First-principles data

Formula	Symmetry	System	Method	Remark	Highest-frequency Γ mode without LO–TO splitting [cm-1]
Ta2W2Co	I4/mmm	-	HSE06 hybrid DFT	not the ground state; without LO-TO splitting	217
As4Se5	P21/m, no. 11	-	r²SCAN+D3(BJ)	without LO-TO splitting	256
Zn3CdAl2P2N8	P1, no. 1	-	HSE06 hybrid DFT	without LO-TO splitting	978
NbS4	C2/c, no. 15	-	r²SCAN+rVV10	without LO-TO splitting	536
Sr2OI2	Ibam, no. 72	-	r²SCAN+rVV10	without LO-TO splitting	456
Eu2Pd4AsP3	Amm2	-	r2SCAN meta-GGA	without LO-TO splitting	396
AlB3N4	P-43m	at 4 GPa	r2SCAN meta-GGA	without LO-TO splitting	1057
SnGeSi	C2/m, no. 12	-2.4% biaxial strain in (100), no Poisson relaxation	GFN1-xTB (tight binding)	without LO-TO splitting	504
RbBiIn2Cl6	R3, no. 146	-	r2SCAN meta-GGA	doubtful: it relaxed to a cell whose proportions differ from the given one's by over 8%; without LO-TO splitting	250
perovskite NdGaO3	-	-	r2SCAN meta-GGA	without LO-TO splitting	695
Sr2ZnSbP	Cmc21, no. 36	-	r²SCAN+rVV10	without LO-TO splitting	314
ScAsO3	R3m, no. 160	using the YAsO3 cell parameters	r2SCAN meta-GGA	without LO-TO splitting	660
PF5	I4/m, no. 87	-	r²SCAN+rVV10	has imaginary modes; without LO-TO splitting	959
Ga4C3	R-3m, no. 166	-0.8% (0001) biaxial strain	DFT (PBEsol)	without LO-TO splitting	671
W3MoSe6S2	P3m1, no. 156	-	r²SCAN+rVV10	without LO-TO splitting	423
Aurivillius-phase BaBi2Nb2O9	-	-	r2SCAN meta-GGA	has imaginary modes; without LO-TO splitting	794
Na2MoO2Se2	C2/c, no. 15	using the Na2MoO2S2 cell parameters	HSE06 hybrid DFT	doubtful: it relaxed to a cell whose proportions differ from the given one's by over 8%; without LO-TO splitting	937
NaBiTi2O6	Imm2	-	MACE-MPA-0 (machine-learned potential)	without LO-TO splitting	790
AgAuBr2Cl2	P-1, no. 2	-	PET-MAD-S 1.6+D3(BJ) (machine-learned potential)	without LO-TO splitting	330
RuN2	Pnnm, no. 58	at p = 6 GPa	DFT (PBEsol)	without LO-TO splitting	1031
C10H4I2N4S4	P21/c	-	rVV10	without LO-TO splitting	3126
L12 Pt3Sn	-	+2% (001) biaxial strain	DFT (PBEsol)	without LO-TO splitting	175
Mg3LaY2Ir3	Amm2, no. 38	-	DFT (PBEsol)	without LO-TO splitting	314
CuWSe4	P2/c, no. 13	-	DFT (PBEsol)	without LO-TO splitting	244